Calculated properties

r2SCAN+rVV10 with HSE06 band edges predicts that the TiAl(101)/orthorhombic perovskite-structured LaScO₃(100) interface has an n-SBH of 1.43 eV.
r2SCAN+rVV10 with HSE06 band edges predicts that the AcH₂(110) [Fm3̄m]/MgAl₂C₂(0001) [P3̄m1] interface (remark: this method failed a lab check: a barrier's change between two metals on one substrate) has an n-SBH of 1.27 eV and a p-SBH of 1.26 eV.
r2SCAN+rVV10 with HSE06 band edges gives Pm-3m YMg(110) on Cmcm BaPdS2(110) (remark: this method failed a lab check: a barrier's change between two metals on one substrate) an n-SBH of -0.13 eV and a p-SBH of 1.33 eV.
r2SCAN with HSE06 band edges predicts that Mo3Ga on c-BN(001) (remark: this method failed its lab check) has an n-SBH of 3.83 eV and a p-SBH of 1.95 eV.
r2SCAN+rVV10 with HSE06 band edges gives the TaRu(111) [P4/mmm]/CaMg₂As₂(101̄1) [P3̄m1] interface (remark: this method failed a lab check: a barrier's change between two metals on one substrate) an n-SBH of 0.741 eV and a p-SBH of 1.10 eV.
r2SCAN with HSE06 band edges predicts that LaPt₅ on top of Ga₂AsSb(110) (remark: this method failed its lab check) has an n-SBH of 0.25 eV and a p-SBH of 0.16 eV.
r2SCAN with HSE06 band edges gives IrGa on top of 3C-SiC(110) (remark: this method failed its lab check) an n-SBH of 0.93 eV and a p-SBH of 1.30 eV.
r²SCAN gives hafnium replacing nickel at the NiSi₀.₅Ge₀.₅(101̄)-on-Si₀.₅Ge₀.₅(111) interface (1.88×10¹⁴/cm²) (remark: another sort of site lies lower; a lone dopant may differ; an idealized interface; this method failed its lab check) an electron Schottky barrier height of 0.48 eV and a φB,p of 0.12 eV.
r2SCAN with HSE06 band edges predicts that Yb on O-terminated diamond(001) (remark: this method failed its lab check) has an n-SBH of 4.62 eV and a p-SBH of 0.67 eV.
Measurements on Pd on GaN find a Schottky barrier for electrons of 0.94 eV (n-type) and a Schottky barrier for holes of 1.5 eV (p-type, chemically cleaned, air-exposed, SXPS). r2SCAN with HSE06 band edges gives Pd on top of GaN(0001̄) (remark: this method failed its lab check) an n-SBH of 1.45 eV and a p-SBH of 1.70 eV.
r2SCAN with HSE06 band edges gives Ca on top of InGaAs₂(001) (remark: this method failed a lab check: a barrier's change between two contacts on one III–V crystal; this method failed a lab check: a barrier's change between two nitrides or other such compounds on Si or Ge) an n-SBH of -0.42 eV and a p-SBH of 0.94 eV.
r2SCAN+rVV10 with HSE06 band edges predicts that the Ti(0001)/rock salt-structured MgO(001) interface has an n-SBH of 1.96 eV.
r2SCAN with HSE06 band edges gives Tm on top of AlP(110) (remark: this method failed a lab check: a barrier's change between two contacts on one III–V crystal; this method failed a lab check: a barrier's change between two nitrides or other such compounds on Si or Ge; 4f levels left out) an n-SBH of 0.34 eV and a p-SBH of 1.91 eV.
r2SCAN+rVV10 with HSE06 band edges gives the Cu(001)/rock salt-structured ScN(001) interface an n-SBH of -0.17 eV.
r2SCAN+rVV10 with HSE06 band edges gives the Ni(110) [Fm3̄m]/Sc₄C₃(110) [I4̄3d] interface (remark: this method failed a lab check: a barrier's change between two metals on one substrate) an n-SBH of 0.74 eV and a p-SBH of 0.23 eV.
r2SCAN+rVV10 with HSE06 band edges predicts that PdSe₂ monolayer/Au(100) (remark: this method failed a lab check: a barrier's change between two contacts, against spectra) has an n-SBH of 0.716 eV and a p-SBH of 1.53 eV.
r2SCAN with HSE06 band edges gives ScIr on top of SiGe(001) (remark: this method failed its lab check) an n-SBH of 0.41 eV and a p-SBH of 0.62 eV.
r2SCAN with HSE06 band edges predicts that IrSn₂ on top of AlN(101̄0) (remark: this method failed its lab check) has an n-SBH of 2.64 eV and a p-SBH of 2.97 eV.